Computed values

Crystal & Symmetry & System & Method & Remark & Result \\
\hline
ordered Ga0.25Al0.75As & P-43m & hydrogen interstitial defect (H_{i}), in the growth that favours it most & r2SCAN with HSE06 band edges & - & defect formation enthalpy with the Fermi energy at midgap 2.06 eV \\
mercurous nitrite & P21/c & - & r2SCAN+D3(BJ) & - & lowest Γ-point phonon frequency excluding acoustic modes (imaginary reported as negative) 29.67 1/cm \\
Ba2Au3Ga & Pmm2 & - & PET-OMat-S (machine-learned potential) & without LO-TO splitting & maximum zone-center phonon frequency (no LO-TO splitting) 159 1/cm \\
Mg5Ga5Sn & P-6m2 & - & r2SCAN & - & density of states at the Fermi level with spin-orbit coupling 0.29 per eV per atom \\
La2ZnAs4 & I-4m2 & - & r2SCAN & - & Zn quadrupolar coupling constant CQ (absolute value) 0.312 MHz; highest Zn NQR frequency 0.094 MHz \\
Ba2SrUO6 & Fm-3m & - & HSE06 & - & calculated E_gap 4.2 eV \\
ZrRuMnAl & F-43m & -0.8% uniaxial strain along [001] & PBEsol & - & D_calc 7.735 g/cm³; nearest-neighbor distance averaged over all atoms 2.674 angstrom; shortest Al–X distance (X in the first shell) 2.674 angstrom; distance from aluminum to the furthest atom in its first coordination sphere 2.674 angstrom; average transverse strain 0.275 % \\
Ag2ZnIn & Pmmn & - & a learned potential, quasi-harmonic to first order, on a structure that the potential relaxed and DFT didn't & - & αL (directional avg., 300 K, ML potential) 22.8 10⁻⁶/K; MLIP-predicted mode-averaged Gruneisen parameter at room temperature 2.59; constant-volume temperature derivative of pressure at room temperature from a machine-learned force field 6.01 MPa/K; MLIP-predicted coefficient of thermal expansion αa at room temperature 26.5 10⁻⁶/K; αb (300 K, MLIP) 19.2 10⁻⁶/K; linear thermal expansion coefficient αc at room temperature calculated with a machine learning interatomic potential 22.8 10⁻⁶/K \\